First-principles data

Task: estimate the r2SCAN+rVV10 result for Rb2NiVS4 (Fddd).
Answer: zz component of the S electric-field-gradient tensor in its principal axis system 4.12 ×10²¹ V/m², S quadrupolar asymmetry parameter ηQ 0.60, modulus of the sulfur nuclear quadrupole coupling e²Qq/h 6.91 MHz and highest ν_NQR(S) 3.66 MHz

Task: estimate the r2SCAN+rVV10 result for C8H10FeN4O6S2 (P-1, no. 2).
Answer: zz component of the Fe electric-field-gradient tensor in its principal axis system 13.8 ×10²¹ V/m², Fe quadrupolar asymmetry parameter ηQ 0.05, zz component of the S electric-field-gradient tensor in its principal axis system 20.9 ×10²¹ V/m², S quadrupolar asymmetry parameter ηQ 0.46, modulus of the sulfur nuclear quadrupole coupling e²Qq/h 35.0 MHz and highest ν_NQR(S) 18.1 MHz